When triclinic Co3As4O14 (space group P-1) is calculated with PBE+U, the cell volume V is 266.1 Å³ and the number of formula units Z is 1.
When trigonal Ta4Nb2C3 (space group P3m1) is calculated with DFT-r2SCAN, the cell volume V is 125.2 Å³ and the number of formula units Z is 1.
We ran rVV10 on monoclinic C7H5Sb (space group Pc) (remark: doubtful: the cell isn't fully relaxed) and found that its cell volume V is 334.8 Å³ and its number of formula units Z is 2.
We ran PET-OMAD-S (machine-learned potential) on monoclinic InGaAl3As5 (space group Cm) and found that its cell volume V is 476.5 Å³ and its number of formula units Z is 2.